CeVO3 (space group Pnma) by r²SCAN+U => calculated minimum direct band gap 0.80 eV
CuCrSbO$_{6}$ (space group P4$_{2}$nm, No. 102) by DFT-HSE06 => calculated minimum direct band gap 1.65 eV, calculated band gap with SOC 1.55 eV
K2NaNiF6 (space group I4/mmm) by DFT-HSE06 => calculated minimum direct band gap 2.82 eV
C$_{7}$H$_{3}$Br$_{2}$NO$_{5}$ (space group P2$_{1}$/c, No. 14) by r²SCAN+rVV10 => calculated minimum direct band gap 1.87 eV
VP$_{4}$O$_{12}$ (space group C2/c, No. 15) by DFT-HSE06 => calculated minimum direct band gap 2.79 eV
copper zinc silicon selenide (Cu$_{2}$ZnSiSe$_{4}$) (space group I$\bar{4}$2m, No. 121) by DFT-HSE06 => calculated minimum direct band gap 1.57 eV, calculated band gap with SOC 1.53 eV [lab value: Cu2ZnSiSe4 (wurtz-stannite, Pmn21): smallest direct gap 2.35 eV (300 K), band gap 2.2 eV (indirect, E parallel to c, extrapolated to 0 K)]
RbCuCoBr$_{5}$ (space group C2/c, No. 15) by r²SCAN+U+rVV10 => calculated minimum direct band gap 0.79 eV
KSnP (space group R3m, No. 160) by HSE06+D3 => calculated minimum direct band gap 2.06 eV, calculated band gap with SOC 1.60 eV, density ρ 3.73 g/cm3, energy relative to competing phases 35 meV/atom
Ca2NiMnCm2O8 (space group Cm) by DFT-HSE06 => calculated minimum direct band gap 2.84 eV, calculated band gap with SOC 2.64 eV
Ca4Ta2O9 (space group P-3c1) by DFT-HSE06 => calculated minimum direct band gap 6.28 eV
pyrite-type ZnSe2 (space group Pa-3) by DFT-r2SCAN => calculated minimum direct band gap 1.34 eV
ThZnPN (space group R$\bar{3}$m, No. 166) by DFT-HSE06 => calculated minimum direct band gap 1.88 eV, calculated band gap with SOC 1.76 eV, calculated minimum direct band gap with spin-orbit coupling 1.83 eV